First-principles data

crystal  space group  functional  calculated Eg^dir [eV]  calculated SOC-corrected band gap [eV]  calculated lowest direct energy gap with spin–orbit effects [eV]
Ti3SnO8  Immm  DFT-HSE06  3.38  3.38  3.38